Q: What does HSE06 + spin-orbit coupling give for Sr2MgSb2 [Cmc2_1, no. 36]?
A: The intrinsic electrical conductivity in the a direction divided by the relaxation time at 600 K is 8.3e-05 ×10¹⁸ per Ω m s, the intrinsic electrical conductivity in the a direction divided by the relaxation time at 900 K is 0.0070 ×10¹⁸ per Ω m s, the ratio of b-axis electrical conductivity to relaxation time at 600 K without doping is 2.8e-05 ×10¹⁸ per Ω m s, the ratio of b-axis electrical conductivity to relaxation time at 900 K without doping is 0.0022 ×10¹⁸ per Ω m s, the intrinsic c-axis conductivity normalised by the relaxation time τ at 600 K is 3e-05 ×10¹⁸ per Ω m s and the intrinsic c-axis conductivity normalised by the relaxation time τ at 900 K is 0.0024 ×10¹⁸ per Ω m s.

Q: What does hybrid DFT (HSE06) give for HoIrSi3 [I4mm, no. 107]?
A: The electrical conductivity per relaxation time σ/τ of the undoped material at 300 K is 410 ×10¹⁸ per Ω m s, the electrical conductivity per relaxation time σ/τ of the undoped material at 600 K is 410 ×10¹⁸ per Ω m s and the electrical conductivity per relaxation time σ/τ of the undoped material at 900 K is 410 ×10¹⁸ per Ω m s.

Task: estimate the r2SCAN + spin-orbit coupling result for BaYCuTe2S [Cmcm, no. 63] (remark: The undoped crystal's own electrons and holes change the coefficient by 10 μV/K or more up to 10¹⁹ per cm³ at 900 K, and the second set's often at heavier doping and lower temperature too. Those values hang on the gap, and on giving electrons and holes the same relaxation time. r2SCAN usually makes a gap too narrow. HSE06 gives these bands a gap of 1.06 eV).
Answer: intrinsic electrical conductivity in the a direction divided by the relaxation time at 600 K 0.0073 ×10¹⁸ per Ω m s, intrinsic electrical conductivity in the a direction divided by the relaxation time at 900 K 0.13 ×10¹⁸ per Ω m s, ratio of b-axis electrical conductivity to relaxation time at 600 K without doping 0.0037 ×10¹⁸ per Ω m s, ratio of b-axis electrical conductivity to relaxation time at 900 K without doping 0.065 ×10¹⁸ per Ω m s, intrinsic c-axis conductivity normalised by the relaxation time τ at 600 K 0.0021 ×10¹⁸ per Ω m s and intrinsic c-axis conductivity normalised by the relaxation time τ at 900 K 0.036 ×10¹⁸ per Ω m s

Q: What does r2SCAN + spin-orbit coupling give for BaGaAsO [P6_3mc, no. 186]?
A: The electrical conductivity per relaxation time σ/τ of the undoped material at 600 K is 3.3e-05 ×10¹⁸ per Ω m s and the electrical conductivity per relaxation time σ/τ of the undoped material at 900 K is 0.0038 ×10¹⁸ per Ω m s.

Task: estimate the HSE06 + spin-orbit coupling result for Sr4Bi2O [I4mm].
Answer: intrinsic electrical conductivity in the a direction divided by the relaxation time at 600 K 0.00072 ×10¹⁸ per Ω m s, intrinsic electrical conductivity in the a direction divided by the relaxation time at 900 K 0.023 ×10¹⁸ per Ω m s, intrinsic c-axis conductivity normalised by the relaxation time τ at 600 K 0.00017 ×10¹⁸ per Ω m s and intrinsic c-axis conductivity normalised by the relaxation time τ at 900 K 0.0063 ×10¹⁸ per Ω m s

Task: estimate the r2SCAN + spin-orbit coupling result for Al2CTe [I-42d, no. 122] (remark: The undoped crystal's own electrons and holes change the coefficient by 10 μV/K or more up to 10¹⁸ per cm³ at 900 K, and the second set's often at heavier doping and lower temperature too. Those values hang on the gap, and on giving electrons and holes the same relaxation time. r2SCAN usually makes a gap too narrow. HSE06 gives these bands a gap of 1.26 eV).
Answer: electrical conductivity per relaxation time σ/τ of the undoped material at 600 K 0.00041 ×10¹⁸ per Ω m s and electrical conductivity per relaxation time σ/τ of the undoped material at 900 K 0.019 ×10¹⁸ per Ω m s

Q: What does r2SCAN + spin-orbit coupling give for Sr3Al2Si2 [Immm] (remark: The undoped crystal's own electrons and holes change the coefficient by 10 μV/K or more up to 10²¹ per cm³ at 300 K, up to 10²¹ at 600 K and up to 10²¹ at 900 K, and the second set's often at heavier doping and lower temperature too. Those values, of which some even have their sign reversed, hang on the overlap, and on giving electrons and holes the same relaxation time. r2SCAN can close a real gap. HSE06 gives these bands no gap)?
A: The intrinsic c-axis conductivity normalised by the relaxation time τ at 300 K is 11 ×10¹⁸ per Ω m s, the intrinsic c-axis conductivity normalised by the relaxation time τ at 600 K is 11 ×10¹⁸ per Ω m s and the intrinsic c-axis conductivity normalised by the relaxation time τ at 900 K is 11 ×10¹⁸ per Ω m s.

Task: estimate the r2SCAN + spin-orbit coupling result for BaYAuSe3 [Cmcm].
Answer: electrical conductivity per relaxation time σ/τ of the undoped material at 900 K 0.00058 ×10¹⁸ per Ω m s

Task: estimate the r2SCAN + spin-orbit coupling result for Nb2S9 [P-1] (remark: The undoped crystal's own electrons and holes change the coefficient by 10 μV/K or more up to 10¹⁸ per cm³ at 900 K, and the second set's often at heavier doping and lower temperature too. Those values hang on the gap, and on giving electrons and holes the same relaxation time. r2SCAN usually makes a gap too narrow. HSE06 gives these bands a gap of 2.04 eV).
Answer: undoped electrical conductivity over relaxation time along the best-conducting direction at 600 K 2.5e-05 ×10¹⁸ per Ω m s, undoped electrical conductivity over relaxation time along the best-conducting direction at 900 K 0.0026 ×10¹⁸ per Ω m s, second-largest eigenvalue of the σ/τ tensor at zero doping and 600 K 1.3e-05 ×10¹⁸ per Ω m s, second-largest eigenvalue of the σ/τ tensor at zero doping and 900 K 0.0013 ×10¹⁸ per Ω m s, undoped electrical conductivity over relaxation time along the third principal axis at 600 K 1.1e-05 ×10¹⁸ per Ω m s and undoped electrical conductivity over relaxation time along the third principal axis at 900 K 0.0011 ×10¹⁸ per Ω m s

Q: What does HSE06 + spin-orbit coupling give for half-Heusler HfIrSb?
A: The electrical conductivity per relaxation time σ/τ of the undoped material at 900 K is 0.00038 ×10¹⁸ per Ω m s.

Q: What does HSE06 + spin-orbit coupling give for Cu2HgSiSe2S2 [C2, no. 5]?
A: The electrical conductivity per relaxation time σ/τ of the undoped material at 600 K is 3.4e-05 ×10¹⁸ per Ω m s and the electrical conductivity per relaxation time σ/τ of the undoped material at 900 K is 0.0035 ×10¹⁸ per Ω m s.

Task: estimate the r2SCAN + spin-orbit coupling result for Sr2ZnSbP [Cmc2_1, no. 36] (remark: The undoped crystal's own electrons and holes change the coefficient by 10 μV/K or more up to 10¹⁸ per cm³ at 600 K and up to 10¹⁹ at 900 K, and the second set's often at heavier doping and lower temperature too. Those values hang on the gap, and on giving electrons and holes the same relaxation time. r2SCAN usually makes a gap too narrow. HSE06 gives these bands a gap of 0.62 eV).
Answer: intrinsic c-axis conductivity normalised by the relaxation time τ at 300 K 0.0015 ×10¹⁸ per Ω m s, intrinsic c-axis conductivity normalised by the relaxation time τ at 600 K 0.12 ×10¹⁸ per Ω m s and intrinsic c-axis conductivity normalised by the relaxation time τ at 900 K 0.60 ×10¹⁸ per Ω m s

Q: What does r2SCAN + spin-orbit coupling give for CuScHfSe4 [Imma, no. 74] (remark: The undoped crystal's own electrons and holes change the coefficient by 10 μV/K or more up to 10¹⁹ per cm³ at 300 K, up to 10²⁰ at 600 K and up to 10²⁰ at 900 K, and the second set's often at heavier doping and lower temperature too. Those values, of which some even have their sign reversed, hang on the gap, and on giving electrons and holes the same relaxation time. r2SCAN usually makes a gap too narrow. HSE06 gives these bands a gap of 0.47 eV)?
A: The electrical conductivity per relaxation time σ/τ of the undoped material at 300 K is 0.72 ×10¹⁸ per Ω m s, the electrical conductivity per relaxation time σ/τ of the undoped material at 600 K is 2.1 ×10¹⁸ per Ω m s and the electrical conductivity per relaxation time σ/τ of the undoped material at 900 K is 4.0 ×10¹⁸ per Ω m s.

Q: What does r2SCAN + spin-orbit coupling give for BaS3 [P-42_1m, no. 113]?
A: The intrinsic electrical conductivity in the a direction divided by the relaxation time at 900 K is 0.00021 ×10¹⁸ per Ω m s and the intrinsic c-axis conductivity normalised by the relaxation time τ at 900 K is 0.00011 ×10¹⁸ per Ω m s.

Task: estimate the r2SCAN + spin-orbit coupling result for Na2PdSe2 [Cmc2_1, no. 36] (remark: The undoped crystal's own electrons and holes change the coefficient by 10 μV/K or more up to 10¹⁹ per cm³ at 900 K, and the second set's often at heavier doping and lower temperature too. Those values, of which some even have their sign reversed, hang on the gap, and on giving electrons and holes the same relaxation time. r2SCAN usually makes a gap too narrow. HSE06 gives these bands a gap of 1.54 eV).
Answer: intrinsic electrical conductivity in the a direction divided by the relaxation time at 600 K 0.0045 ×10¹⁸ per Ω m s, intrinsic electrical conductivity in the a direction divided by the relaxation time at 900 K 0.17 ×10¹⁸ per Ω m s, ratio of b-axis electrical conductivity to relaxation time at 600 K without doping 0.00060 ×10¹⁸ per Ω m s, ratio of b-axis electrical conductivity to relaxation time at 900 K without doping 0.018 ×10¹⁸ per Ω m s, intrinsic c-axis conductivity normalised by the relaxation time τ at 600 K 0.0013 ×10¹⁸ per Ω m s and intrinsic c-axis conductivity normalised by the relaxation time τ at 900 K 0.037 ×10¹⁸ per Ω m s

Q: What does HSE06 + spin-orbit coupling give for Ca6Ge2O [Fm-3m, no. 225]?
A: The electrical conductivity per relaxation time σ/τ of the undoped material at 600 K is 0.0067 ×10¹⁸ per Ω m s and the electrical conductivity per relaxation time σ/τ of the undoped material at 900 K is 0.15 ×10¹⁸ per Ω m s.

Task: estimate the r2SCAN + spin-orbit coupling result for MgHgTe2 [P-4m2] (remark: The undoped crystal's own electrons and holes change the coefficient by 10 μV/K or more up to 10¹⁸ per cm³ at 900 K, and the second set's often at heavier doping and lower temperature too. Those values hang on the gap, and on giving electrons and holes the same relaxation time. r2SCAN usually makes a gap too narrow. HSE06 gives these bands a gap of 1.13 eV).
Answer: intrinsic electrical conductivity in the a direction divided by the relaxation time at 600 K 0.0013 ×10¹⁸ per Ω m s, intrinsic electrical conductivity in the a direction divided by the relaxation time at 900 K 0.034 ×10¹⁸ per Ω m s, intrinsic c-axis conductivity normalised by the relaxation time τ at 600 K 0.0010 ×10¹⁸ per Ω m s and intrinsic c-axis conductivity normalised by the relaxation time τ at 900 K 0.027 ×10¹⁸ per Ω m s

Q: What does r2SCAN + spin-orbit coupling give for ordered Ga0.5Al0.5Sb0.5As0.5 [R3m, no. 160] (remark: The undoped crystal's own electrons and holes change the coefficient by 10 μV/K or more up to 10¹⁹ per cm³ at 300 K, up to 10¹⁹ at 600 K and up to 10²⁰ at 900 K, and the second set's often at heavier doping and lower temperature too. Those values, of which some even have their sign reversed, hang on the gap, and on giving electrons and holes the same relaxation time. r2SCAN usually makes a gap too narrow. HSE06 gives these bands a gap of 0.04 eV)?
A: The electrical conductivity per relaxation time σ/τ of the undoped material at 300 K is 0.82 ×10¹⁸ per Ω m s, the electrical conductivity per relaxation time σ/τ of the undoped material at 600 K is 2.3 ×10¹⁸ per Ω m s and the electrical conductivity per relaxation time σ/τ of the undoped material at 900 K is 4.1 ×10¹⁸ per Ω m s.

Q: What does r2SCAN + spin-orbit coupling give for SrCa2As2 [P-3m1, no. 164]?
A: The intrinsic electrical conductivity in the a direction divided by the relaxation time at 900 K is 8.2e-05 ×10¹⁸ per Ω m s and the intrinsic c-axis conductivity normalised by the relaxation time τ at 900 K is 0.00011 ×10¹⁸ per Ω m s.

Task: estimate the r2SCAN + spin-orbit coupling result for Ir4Si5 [P2_1/m, no. 11] (remark: The undoped crystal's own electrons and holes change the coefficient by 10 μV/K or more up to 10²¹ per cm³ at 300 K, up to 10²¹ at 600 K and up to 10²¹ at 900 K, and the second set's often at heavier doping and lower temperature too. Those values, of which some even have their sign reversed, hang on the overlap, and on giving electrons and holes the same relaxation time. HSE06 gives these bands no gap).
Answer: undoped electrical conductivity over relaxation time along the best-conducting direction at 300 K 500 ×10¹⁸ per Ω m s, undoped electrical conductivity over relaxation time along the best-conducting direction at 600 K 500 ×10¹⁸ per Ω m s, undoped electrical conductivity over relaxation time along the best-conducting direction at 900 K 490 ×10¹⁸ per Ω m s, second-largest eigenvalue of the σ/τ tensor at zero doping and 300 K 140 ×10¹⁸ per Ω m s, second-largest eigenvalue of the σ/τ tensor at zero doping and 600 K 140 ×10¹⁸ per Ω m s and second-largest eigenvalue of the σ/τ tensor at zero doping and 900 K 140 ×10¹⁸ per Ω m s

Task: estimate the r2SCAN + spin-orbit coupling result for palladosilicide (Pd2Si) (remark: The undoped crystal's own electrons and holes change the coefficient by 10 μV/K or more up to 10²¹ per cm³ at 300 K, up to 10²¹ at 600 K and up to 10²¹ at 900 K, and the second set's often at heavier doping and lower temperature too. Those values hang on the overlap, and on giving electrons and holes the same relaxation time. HSE06 gives these bands no gap).
Answer: electrical conductivity per relaxation time σ/τ of the undoped material at 300 K 400 ×10¹⁸ per Ω m s, electrical conductivity per relaxation time σ/τ of the undoped material at 600 K 400 ×10¹⁸ per Ω m s and electrical conductivity per relaxation time σ/τ of the undoped material at 900 K 400 ×10¹⁸ per Ω m s

Task: estimate the HSE06 + spin-orbit coupling result for NbOI2 [C2, no. 5].
Answer: electrical conductivity per relaxation time σ/τ of the undoped material at 900 K 0.00058 ×10¹⁸ per Ω m s

Task: estimate the r2SCAN + spin-orbit coupling result for NaSi [C2/c, no. 15].
Answer: electrical conductivity per relaxation time σ/τ of the undoped material at 900 K 0.0018 ×10¹⁸ per Ω m s

Q: What does HSE06 + spin-orbit coupling give for Ba4Bi3SbO12 [C2/m, no. 12]?
A: The electrical conductivity per relaxation time σ/τ of the undoped material at 900 K is 0.0030 ×10¹⁸ per Ω m s.